Computed values

Calculations on CsHfSbTe (R3m) with r2SCAN+rVV10 yield a volume of the unit cell (hexagonal axes, Z = 3) of 413.0 Å³ and a volume per atom of 34.42 Å³.